DFT results

Task: estimate the GGA-PBEsol result for MnNi3F8 (P2/m).
Answer: volume of the conventional unit cell 135.5 Å³ and number of atoms in the cell 12

Q: What does HSE give for Ba2Cu2In (Immm)?
A: The volume of the conventional unit cell is 305.7 Å³, the number of atoms in the cell is 10 and the volume per atom is 30.57 Å³.

Q: What does r²SCAN give for Cr8La20C12Te7 (Fm-3m, no. 225)?
A: The volume of the conventional unit cell (188 atoms) is 4488 Å³.

Q: What does PET-OMat-S (machine-learned potential) give for D03 triiron aluminide?
A: The volume of the conventional unit cell (Z = 4) is 187.9 Å³.

Q: What does HSE give for Rb2ScGaBr6 (R-3)?
A: The volume of the conventional unit cell (hexagonal axes) is 1070 Å³ and the number of atoms in the cell is 30.

Q: What does r²SCAN give for CsCaBr2Cl (Cmmm)?
A: The volume of the conventional unit cell (Z = 4) is 703.2 Å³ and the volume per atom is 35.16 Å³.

Task: estimate the r2SCAN+rVV10 result for C3H13CaO11P (P2_1, no. 4).
Answer: volume of the conventional unit cell 521.4 Å³ and number of formula units Z 2

Task: estimate the GGA-PBEsol result for WTaN (P3m1, no. 156).
Answer: volume of the conventional unit cell 37.93 Å³ and number of atoms in the cell 3

Task: estimate the SG4 result for K2InGaH4 (Amm2).
Answer: volume of the conventional unit cell 311.5 Å³ and number of formula units Z 2

Q: What does GGA-PBE give for BeSc2Si2 (P4/mbm, no. 127)?
A: The volume of the conventional unit cell (10 atoms) is 162.6 Å³.

Q: What does GFN1-xTB (tight binding) give for Ti4CN3 (Pm-3m)?
A: The volume of the conventional unit cell (Z = 1) is 74.99 Å³.

Task: estimate the optB88-vdW result for α-manganese sulfide (Fm-3m, no. 225).
Answer: volume of the conventional unit cell (8 atoms) 135.4 Å³ and volume per atom 16.92 Å³

Q: What does MACE-MPA-0+D3(BJ) (machine-learned potential) give for C4H20Cl6Ir2O6 (P-1, no. 2)?
A: The volume of the conventional unit cell (38 atoms) is 430.9 Å³ and the volume per atom is 11.34 Å³.

Task: estimate the SevenNet-0 (machine-learned potential) result for Cs2Ga2SO3 (R-3m).
Answer: volume of the conventional unit cell (hexagonal axes) 543.5 Å³ and number of formula units Z 3

Task: estimate the r²SCAN result for Zn2Ag2O5 (P-3m1, no. 164).
Answer: volume of the conventional unit cell 106.4 Å³, number of formula units Z 1 and volume per atom 11.82 Å³

Q: What does r2SCAN+rVV10 give for Ca5Sn2As6 (Pbam)?
A: The volume of the conventional unit cell (26 atoms) is 660.1 Å³.

Task: estimate the r2SCAN+SOC result for Cu4IrRh (P4/mmm, no. 123).
Answer: volume of the conventional unit cell 74.66 Å³ and number of atoms in the cell 6

Task: estimate the LDA result for Al2CoHf (Cmcm, no. 63).
Answer: volume of the conventional unit cell (16 atoms) 234.9 Å³

Q: What does GGA-PBE give for PdCo (P3m1, no. 156)?
A: The volume of the conventional unit cell (8 atoms) is 106.7 Å³ and the volume per atom is 13.34 Å³.

Task: estimate the r2SCAN+U result for OsCoSr2O6 (P-1, no. 2).
Answer: volume of the conventional unit cell 123.0 Å³ and number of formula units Z 1

Task: estimate the optB88-vdW result for RhLaP (I4_1md, no. 109).
Answer: volume of the conventional unit cell 251.2 Å³ and number of formula units Z 4

Q: What does r2SCAN+rVV10 give for Bi3ZrSr (Pbcm, no. 57)?
A: The volume of the conventional unit cell (20 atoms) is 630.6 Å³.

Task: estimate the MACE-MPA-0 (machine-learned potential) result for Zn6Te5O (I222, no. 23).
Answer: volume of the conventional unit cell (Z = 2) 561.1 Å³

Q: What does r²SCAN give for fluorite-type SiO2 (Fm-3m)?
A: The volume of the conventional unit cell is 92.95 Å³ and the number of atoms in the cell is 12.